Calculated properties

With r2SCAN+rVV10, we obtain for monoclinic AgFO2 (space group P21) a fractional change in magnetic moment per fractional change in volume of 1.34 and an incompressibility K of 32.2 GPa. Calculations on cubic As3Ce4 (space group I-43d) with r2SCAN+rVV10 yield a fractional change in magnetic moment per fractional change in volume of 0.75 and an incompressibility K of 63.8 GPa.